orthorhombic Ca-Pt-In compound CaPtIn₂ in Cmcm was studied in PET-OMat-S (machine-learned potential), where its volume of the conventional unit cell equals 372.6 Å³, its number of atoms in the cell equals 16 and its volume per atom equals 23.29 Å³. Within PET-OMat-S (machine-learned potential), orthorhombic Ti₂VC₃ (titanium vanadium carbide) in Immm is found to have a cell volume V of 117.1 Å³ and a number of formula units Z of 2. tetragonal Tl₂GeS in I4̄2d was studied in BEEF-vdW, where its unit-cell volume equals 530.8 Å³ and its number of atoms in the cell equals 16. Within r2SCAN+U, orthorhombic V₂O₃ (vanadium oxide) in Ibca is found to have a cell volume V of 832.8 Å³ and a number of atoms in the cell of 80.